First-principles data

compound	space group	method	result
ZrTi2VN4	R-3m	DFT (r2SCAN)	unit cell volume (hexagonal axes, 24 atoms) 237.3 Å³
bismuth gallium fluoride BiGaF$_{6}$	R-3	DFT-PBEsol	unit-cell volume (hexagonal axes) 366.9 Å³; number of formula units Z 3; volume per atom 15.29 Å³
VMnAl$_{2}$ intermetallic	F-43m	DFT-PBEsol	cell volume (16 atoms) 201.5 Å³
Ag2CdSiSSe3	Cm	DFT (r2SCAN)	cell volume V 396.4 Å³; number of formula units Z 2
ZB GaAs	-	PBE+D4	cell volume (8 atoms) 183.1 Å³; volume per atom 22.89 Å³
lead scandium tantalum oxide Pb$_{2}$ScTaO$_{6}$	Amm2	DFT-PBEsol	unit cell volume (20 atoms) 272.0 Å³
potassium tantalum bromide K$_{2}$TaBr$_{6}$	Fm-3m	MACE-MPA-0 (machine-learned potential)	unit-cell volume 1235 Å³; number of formula units Z 4; volume per atom 34.32 Å³
Sn9Sb6OSe2	Cm	DFT (r2SCAN)	cell volume 1048 Å³; number of formula units Z 2
Al2Ge3O9	C2/c	hybrid DFT (HSE06)	cell volume 502.3 Å³; number of formula units Z 4
strontium iridium oxide Sr$_{2}$IrO$_{4}$	I4/mmm	DFT (LDA)	cell volume (Z = 2) 185.8 Å³
InGa2Al3Se3S3	P31m	r2SCAN+D3(BJ)	unit cell volume 287.4 Å³; number of formula units Z 1
Ti$_{2}$Rh$_{3}$ intermetallic	Immm	DFT (r2SCAN)	cell volume V (Z = 2) 147.3 Å³; volume per atom 14.73 Å³